Simulation summary

Compound & Space group & Case & Functional & ΔE$_{PBE}$ vs. competing-phase mixture [meV atom⁻¹] \\
\hline
WNiIr & P21/m & compare: mixture & PBE against the same mixture & 25 \\
Li2PbSn2 & Cmmm & compare: mixture & PBE against the same mixture & 47 \\
ScAlO3 perovskite & Pnma & compare: mixture & PBE against the same mixture & 31 \\
kesterite Na$_{2}$ZnSnS$_{4}$ & - & compare: mixture & PBE against the same mixture & 8 \\
TaNBr & Pmmn & compare: mixture & PBE against the same mixture & 43 \\